{"formula": "La2Fe5B4", "sg": "C2/m, no. 12", "xc": "r²SCAN+SOC", "anisotropy constant K [MJ/m³]": 0.14, "magneto-crystalline anisotropy energy E_MCA [meV per magnetic atom]": 0.025, "μ₀H_a [T]": 0.42, "κ (magnetic hardness)": 0.51, "upper limit of the energy product [kJ/m³]": 130, "spin-only magnetisation [T]": 0.81}